La2ZnTi3O10 [I-4m2] by r2SCAN => cell volume V 393.3 Å³, number of formula units Z 2
AgOCN [P2_1/m] by rev-vdW-DF2 => cell volume V (8 atoms) 122.2 Å³, volume per atom 15.28 Å³
ScRh2PtB [P4/mmm] by rev-vdW-DF2 => cell volume V 70.61 Å³, number of formula units Z 1
MgGaO(BO3) [Pnma] by r2SCAN => cell volume V (Z = 4) 262.4 Å³